Simulation summary

Q: What does r²SCAN give for Li4Pa3PuSe8 (R-3m)?
A: The absolute local spin moment on Pa including SOC is 1.16 Bohr magnetons and the absolute local spin moment on Pu including SOC is 4.85 Bohr magnetons.

Q: What does r²SCAN give for CoPtP (No. 216)?
A: The absolute local spin moment on Co including SOC is 1.07 Bohr magnetons.

Q: What does r2SCAN+rVV10 give for Cs2PaI4Cl2 (No. 12)?
A: The absolute local spin moment on Pa including SOC is 0.86 Bohr magnetons and the total spin moment M_spin with spin–orbit coupling (SOC) is 0.94 μB per formula unit.

Task: estimate the r2SCAN+U result for KGeWO5 (No. 15).
Answer: absolute local spin moment on W including SOC 0.42 Bohr magnetons

Q: What does r2SCAN+U give for CaPu2F11 (No. 72)?
A: The absolute local spin moment on Pu including SOC is 2.96 Bohr magnetons and the total spin moment M_spin with spin–orbit coupling (SOC) is 6.68 μB per formula unit.

Q: What does r²SCAN give for A15 Ti3Ir?
A: The absolute local spin moment on Ti including SOC is 0.32 Bohr magnetons and the total spin moment M_spin with spin–orbit coupling (SOC) is 0.38 μB per formula unit.

Task: estimate the r²SCAN result for HfCo4Ru (F-43m).
Answer: absolute local spin moment on Hf including SOC 0.28 Bohr magnetons, absolute local spin moment on Co including SOC 1.88 Bohr magnetons, absolute local spin moment on Ru including SOC 1.33 Bohr magnetons and total spin moment M_spin with spin–orbit coupling (SOC) 7.85 μB per formula unit

Task: estimate the r²SCAN result for Y3MnPt12 (No. 123).
Answer: absolute local spin moment on Mn including SOC 4.17 Bohr magnetons

Task: estimate the r²SCAN result for NaPuSeS (R3m).
Answer: absolute local spin moment on Pu including SOC 4.59 Bohr magnetons and total spin moment M_spin with spin–orbit coupling (SOC) 4.85 μB per formula unit

Q: What does r2SCAN+rVV10 give for Ag2NiV2Te6 (P-1)?
A: The absolute local spin moment on V including SOC is 2.09 Bohr magnetons.

Task: estimate the r2SCAN+U+rVV10 result for Tl2BaMnCl6 (No. 14).
Answer: absolute local spin moment on Mn including SOC 4.50 Bohr magnetons and total spin moment M_spin with spin–orbit coupling (SOC) 5.00 μB per formula unit

Q: What does r2SCAN+rVV10 give for K3ScPu2S6 (No. 12)?
A: The absolute local spin moment on Pu including SOC is 4.53 Bohr magnetons.

Q: What does r2SCAN+U give for BaGa2UBr8 (No. 10)?
A: The absolute local spin moment on U including SOC is 1.86 Bohr magnetons and the total spin moment M_spin with spin–orbit coupling (SOC) is 1.91 μB per formula unit.

Q: What does r²SCAN give for K2AcRu2O7 (No. 139)?
A: The absolute local spin moment on Ru including SOC is 1.17 Bohr magnetons.

Task: estimate the r2SCAN+rVV10 result for LiReCl6 (No. 12).
Answer: absolute local spin moment on Re including SOC 1.15 Bohr magnetons

Task: estimate the r2SCAN+rVV10 result for NpH3F9 (No. 9).
Answer: absolute local spin moment on Np including SOC 0.90 Bohr magnetons and total spin moment M_spin with spin–orbit coupling (SOC) 0.94 μB per formula unit